Calculations on Ti2O2Te (space group No. 137) (gap: HSE06, wavelength: 225, period: 100, width: 30, height: 150) with Meep, on r2SCAN+U with the gap of HSE06 yield an ER of the wire-grid polarizer (WGP) at 225 nm of 54.9 dB and a transmission of the wire grid at 225 nm of 36 %.